Computed values

## AlGaPt$_2$Zr$_2$Li$_2$ (space group P$\bar{4}$m2, No. 115)
DFT (r2SCAN) results
energy above the hull (EAH): 0.0 meV atom⁻¹
E$_{coh}$: 4.99 eV per atom
D$_{calc}$: 8.98 g/cm^3
formation energy per atom including spin-orbit coupling: -0.944 eV per atom